Formula, Space group, Method, Longitudinal modulus used as AMSET input [GPa]
Mg₂TeSe, R3m, strained cells' stresses (r2SCAN+rVV10), 63
Mg₃CdSe₄ (magnesium cadmium selenide), P4̄3m, strained cells' stresses (r2SCAN+rVV10), 73